Formula	Space group	Theory	Result
LaMg3Rh	P21/m	DFT-r2SCAN	unit cell volume (Z = 2) 233.3 Å³
LiCu2	P6/mmm	MACE-MPA-0 (machine-learned potential)	unit cell volume (3 atoms) 39.10 Å³
Nb2MoO8	P1	DFT-HSE06	unit cell volume (11 atoms) 153.7 Å³; volume per atom 13.97 Å³
In5GaNAs5	P3m1	MACE-MPA-0 (machine-learned potential)	unit cell volume 320.0 Å³; number of formula units Z 1